{"formula": "hexagonal Lu6VSb2", "sg": "No. 189", "xc": "r2SCAN", "atomic volume [Å^3/atom]": 26.0}
{"formula": "cubic Tm4IrHg3", "sg": "No. 229", "xc": "a learned potential, quasi-harmonic to first order, on a structure that the potential relaxed and DFT didn't", "mean linear thermal expansivity at 300 K calculated with a machine-learned force field (MLFF) [ppm/°C]": 14.8, "mean linear thermal expansion coefficient from 300 to 1000 K predicted by a machine-learning potential [ppm/°C]": 14.9, "average Grüneisen parameter at 300 K from a machine-learning potential": 2.25, "thermal pressure coefficient αK_T at 300 K (MLIP) [MPa/K]": 4.12, "linear thermal expansion coefficient along the a axis at 300 K from a machine-learning potential [ppm/°C]": 14.8, "coefficient of thermal expansion in the b direction at 300 K calculated with a machine learning interatomic potential [ppm/°C]": 14.8}